DFT-r2SCAN predicts that CaCoGe3 in I4mm has a shear elastic modulus of 40.8 GPa, a Young's modulus of 107 GPa, a lateral contraction ratio ν of 0.31, a mass per unit volume of 5.91 g cm⁻³, a bulk modulus −V(∂P/∂V) of 91.8 GPa and a universal anisotropy of 0.05.
r2SCAN+rVV10 gives Nd2AlTiO5N in P21/m a shear elastic modulus of 123 GPa and a Young's modulus of 309 GPa.
DFT-r2SCAN predicts that GdSnTe in P4/nmm has a shear elastic modulus of 34 GPa and a Young's modulus of 85 GPa.
DFT-r2SCAN gives FeCoGa2 in I4/mmm a shear elastic modulus of 75.3 GPa, a Young's modulus of 195 GPa, a lateral contraction ratio ν of 0.29, a mass per unit volume of 8.67 g cm⁻³, a bulk modulus −V(∂P/∂V) of 154 GPa and a universal anisotropy of 0.68.
DFT-r2SCAN predicts that DyAuIn2 in I4/mmm has a shear elastic modulus of 33 GPa and a Young's modulus of 86 GPa.
DFT-r2SCAN gives SrPtF6 in R-3 a shear elastic modulus of 7.6 GPa, a Young's modulus of 19.9 GPa, a lateral contraction ratio ν of 0.31, a mass per unit volume of 5.24 g cm⁻³, a bulk modulus −V(∂P/∂V) of 16.1 GPa and a universal anisotropy of 23.
DFT-r2SCAN gives Sc4AuC3 in P63/mmc a shear elastic modulus of 56.1 GPa, a Young's modulus of 146 GPa, a lateral contraction ratio ν of 0.30, a mass per unit volume of 5.76 g cm⁻³, a bulk modulus −V(∂P/∂V) of 121 GPa and a universal anisotropy of 0.01.
DFT-r2SCAN predicts that CoRhP in F-43m has a shear elastic modulus of 95 GPa and a Young's modulus of 252 GPa.
DFT-r2SCAN predicts that Ca3MnP3 in Imm2 has a shear elastic modulus of 28.1 GPa, a Young's modulus of 72.5 GPa, a lateral contraction ratio ν of 0.29, a mass per unit volume of 2.75 g cm⁻³, a bulk modulus −V(∂P/∂V) of 57.8 GPa and a universal anisotropy of 0.24.
DFT-r2SCAN gives V2WRu in P4/mmm a shear elastic modulus of 115 GPa, a Young's modulus of 301 GPa, a lateral contraction ratio ν of 0.31, a mass per unit volume of 11.6 g cm⁻³, a bulk modulus −V(∂P/∂V) of 268 GPa and a universal anisotropy of 0.26.
r2SCAN+rVV10 predicts that MgCO3·5H2O in P-1 has a shear elastic modulus of 15.9 GPa and a Young's modulus of 39.6 GPa.
r2SCAN+rVV10 gives C10H12ClN3O in P-1 a shear elastic modulus of 5.3 GPa, a Young's modulus of 14.3 GPa, a lateral contraction ratio ν of 0.34, a mass per unit volume of 1.51 g cm⁻³, a bulk modulus −V(∂P/∂V) of 14.0 GPa and a universal anisotropy of 11.
DFT-r2SCAN gives Na5Sm4Si4O16F in I-4 a shear elastic modulus of 48.1 GPa, a Young's modulus of 126 GPa, a lateral contraction ratio ν of 0.31, a mass per unit volume of 4.85 g cm⁻³, a bulk modulus −V(∂P/∂V) of 109 GPa and a universal anisotropy of 0.10.
DFT-r2SCAN predicts that Zr5RhCu4 in P4/mmm has a shear elastic modulus of 37.4 GPa, a Young's modulus of 103 GPa, a lateral contraction ratio ν of 0.37, a mass per unit volume of 7.76 g cm⁻³, a bulk modulus −V(∂P/∂V) of 133 GPa and a universal anisotropy of 0.39.
r2SCAN+rVV10 gives BiIn2S4 in P4/nnc a shear elastic modulus of 15 GPa and a Young's modulus of 37 GPa.
DFT-r2SCAN gives Hf4AlSnN2 in P-6m2 a shear elastic modulus of 104 GPa, a Young's modulus of 257 GPa, a lateral contraction ratio ν of 0.24, a mass per unit volume of 11.5 g cm⁻³, a bulk modulus −V(∂P/∂V) of 165 GPa and a universal anisotropy of 0.09.
DFT-r2SCAN predicts that In7IrTaO8 in F-43m has a shear elastic modulus of 46.9 GPa, a Young's modulus of 124 GPa, a lateral contraction ratio ν of 0.32, a mass per unit volume of 7.81 g cm⁻³, a bulk modulus −V(∂P/∂V) of 113 GPa and a universal anisotropy of 0.59.
DFT-r2SCAN predicts that LaBiTeO6 in P212121 has a shear elastic modulus of 39.2 GPa and a Young's modulus of 101 GPa.
r2SCAN+rVV10 gives CsAgTeS3 in P21/c a shear elastic modulus of 11.3 GPa, a Young's modulus of 28.6 GPa, a lateral contraction ratio ν of 0.27, a mass per unit volume of 4.43 g cm⁻³, a bulk modulus −V(∂P/∂V) of 20.2 GPa and a universal anisotropy of 0.87.
DFT-r2SCAN predicts that C14 HfFe2 has a shear elastic modulus of 91.8 GPa, a Young's modulus of 229 GPa, a lateral contraction ratio ν of 0.25, a mass per unit volume of 11.1 g cm⁻³, a bulk modulus −V(∂P/∂V) of 149 GPa and a universal anisotropy of 0.06.
r2SCAN+U+rVV10 gives CaCu3MnTc3O12 in R-3 a shear elastic modulus of 102 GPa and a Young's modulus of 265 GPa.
DFT-r2SCAN predicts that BaMgAu2In in I-4m2 has a shear elastic modulus of 16.2 GPa, a Young's modulus of 44.4 GPa, a lateral contraction ratio ν of 0.37, a mass per unit volume of 8.67 g cm⁻³, a bulk modulus −V(∂P/∂V) of 56.3 GPa and a universal anisotropy of 0.73.
DFT-r2SCAN predicts that Pt7AlSn2 in I4/mmm has a shear elastic modulus of 56.5 GPa, a Young's modulus of 154 GPa, a lateral contraction ratio ν of 0.36, a mass per unit volume of 15.5 g cm⁻³, a bulk modulus −V(∂P/∂V) of 188 GPa and a universal anisotropy of 0.74.
DFT-r2SCAN predicts that Ti3Co4Sb3 in Imm2 has a shear elastic modulus of 80 GPa and a Young's modulus of 205 GPa.